Simulation summary

formula & symmetry & theory & remark & result \\
\hline
InGa3S5 & P21 & r2SCAN+rVV10 & - & net magnetic moment 0.00 μB per formula unit \\
delafossite EuCuO2 & - & PBE & - & magnetic moment 6.0 μB per formula unit \\
Ti2VPt & Fm-3m & PBEsol & another spin order may be lower & total spin moment per formula unit 0.84 μB \\
spinel mercury thiochromite & - & WC & doubtful: the k-mesh, or the interpolation on it, may be too coarse & net moment m per formula unit 5.97 Bohr magnetons \\
cubic intermetallic Ag24Au5 & I-43m & r2SCAN & - & magnetic moment 0.00 μB/formula unit \\
Nb4Rh5As5 & I-4 & r2SCAN & - & net moment per formula unit 0.00 μB \\
cubic intermetallic Sc4Sn3 & I-43d & r2SCAN & - & net magnetic moment 0.00 μB/formula unit \\
triclinic NiAsO3 & P1 & r2SCAN+U & - & magnetic moment 0.00 μB/formula unit \\
rhombohedral Pd3TlInS2 (palladium thallium indium sulfide) & R-3m & r2SCAN & - & magnetic moment per formula unit 0.00 μB \\
monoclinic Ra2Mn(OH)6 & P21/c & r2SCAN+U & - & total spin moment 0.00 μB per formula unit \\
tetragonal Ti4Al3Si (titanium aluminum silicide) & P4/mmm & r2SCAN & - & total magnetic moment 0.00 μB per formula unit \\
orthorhombic intermetallic MnRuZn4 & Immm & PBEsol & not the ground state & net magnetic moment 3.63 μB/formula unit \\
triclinic Ti5CN3 & P1 & r2SCAN & - & magnetic moment 0.00 μB/formula unit \\
hexagonal YV2B6 (yttrium vanadium boride) & P6/mmm & r2SCAN & - & net moment 0.00 μB/formula unit \\
triclinic BaFeAlSe4 (barium iron aluminum selenide) & P1 & r2SCAN+rVV10 & - & M_tot 0.00 μB per formula unit \\
trigonal Mg2MnI6 (magnesium manganese iodide) & P-31m & r2SCAN & other calculations of this phase find no net moment & total spin moment 5.00 μB per formula unit \\
tetragonal NaBaFe2O6 (sodium barium iron oxide) & P4/mmm & r2SCAN & - & total magnetic moment 7.8 μB per formula unit \\
trigonal cobaltous bromide & P-3m1 & PBE+U & in its own antiferromagnetic order & net moment per formula unit 0.00 μB \\
Cs2I3O8(IO3) & P21 & HSEsol & - & magnetic moment 0.00 μB per formula unit \\
monoclinic La2ZrS5 (lanthanum zirconium sulfide) & C2/c & r2SCAN & - & net magnetic moment 0.00 μB per formula unit \\
tetragonal intermetallic LiIrSn4 & I422 & PBE & - & total spin moment 0.00 μB/formula unit \\
WFeSi & F-43m & r2SCAN & - & magnetic moment 0.00 μB per formula unit \\
FeF2·2H2O & C2/m & r2SCAN+rVV10 & - & M_tot 0.00 μB per formula unit \\
cubic intermetallic NbCoSn & F-43m & PBE & - & total magnetic moment 0.00 μB/formula unit \\